| formula | symmetry | system | theory | remark | theoretical band gap [eV] | measured |
|---|---|---|---|---|---|---|
| C1 Te2 | Cmce, #64 | - | HSE06+D3 | - | 1.49 | - |
| Al4 Co2 Cu1 | R3̄m, #166 | on the lattice of Ir2CuAl4 | DFT (PBEsol) | - | 0.00 | - |
| Na4PuO4 | C2/m | - | hybrid DFT (HSE06) | - | 2.64 | - |
| Al₂AmCmO₆ | Imm2, #44 | - | DFT (r2SCAN) | - | 0.12 | - |
| As2 Cu6 Sr1 | P4/mmm, #123 | - | DFT (r2SCAN) | - | 0.00 | - |
| Mg3Al2Se6 | R3 | - | r2SCAN0 | - | 4.21 | - |
| Ge1 P4 Si1 Zn2 | I4̄2m, #121 | - | HISS+SOC | - | 1.52 | - |
| Zn2BiSb3 | P21/c | - | hybrid DFT (HSE06) | - | 0.76 | - |
| CuAl2O4 | Fd-3m | +0.5% uniaxial strain along [111] | DFT (r2SCAN) | - | 0.00 | - |
| Gd2 N1 | R3̄m, #166 | - | hybrid DFT (HSE06) | - | 0.00 | - |
| Al2 Hg2 Y1 | I4/mmm, #139 | on the lattice of YAu2Al2 | hybrid DFT (HSE06) | - | 0.00 | - |
| Y6ScIn2 | C2/m | - | DFT (r2SCAN) | - | 0.00 | - |
| bixbyite-type Zr₂ON₂ | Ibca, #73 | - | DD-r2SCANH with spin-orbit coupling | - | 2.93 | - |
| Ba1 Pt1 Zn1 | P6₃/mmc, #194 | - | PBEsol+SOC | - | 0.00 | - |
| Mg2InSbTe2 | Pmn21 | - | r2SCAN+rVV10 | - | 1.42 | - |
| Ba1 Ni1 Sn2 | R3̄m, #166 | on the lattice of BaPdSn2 | PBEsol+DMFT | - | 0.00 | - |
| B-V2O5 | C2/c | +1.5% shear strain between [001] and [010] | DFT (PBEsol) | - | 1.32 | unstrained V2O5 (Pmmn): band gap = 2.3 eV |
| C₁₂H₁₂CdI₂N₂ | C2/c, #15 | - | hybrid DFT (HSE06) | - | 2.99 | - |
| K3 Se8 Ti1 Y3 | R3̄m, #166 | - | hybrid DFT (HSE06) | - | 1.78 | - |
| Ge1 Ta2 V3 | P6₃/mmc, #194 | - | DFT (r2SCAN) | - | 0.00 | - |
| Bi1 Cs1 Na2 | P3̄m1, #164 | - | hybrid DFT (HSE06) | - | 0.47 | - |
| F5 Mg1 Sb1 | Pnma, #62 | - | hybrid DFT (HSE06) | - | 5.96 | - |
| Cs9In5Si7O26 | P1 | - | r2SCANh | - | 2.80 | - |
| F1 Ga1 S1 | R3m, #160 | - | rVV10 | - | 2.74 | - |
| Bi1 K3 Se6 Tm2 | C2/m, #12 | - | r2SCAN+rVV10 | 4f levels left out | 2.91 | - |
| 2H-ZnS | - | - | evGW0 | - | 4.04 | band gap = 3.91 eV (2H, 2 K, gap at Gamma) |
| As4 Co3 La2 Rh1 | P4̄m2, #115 | - | DFT (r2SCAN) | - | 0.00 | - |
| Ge2 Pd1 Pt2 Sr1 | P3̄m1, #164 | - | hybrid DFT (HSE06) | - | 0.00 | - |
| F1 O2 V1 | Cc, #9 | - | hybrid DFT (HSE06) | - | 3.35 | - |
| C2 N3 Ta2 W3 | P3m1, #156 | - | DFT (r2SCAN) | - | 0.00 | - |
| Co3O2F4 | P-1 | - | hybrid DFT (HSE06) | - | 1.44 | - |
| CaSnWO6 | P312 | - | hybrid DFT (HSE06) | - | 4.12 | - |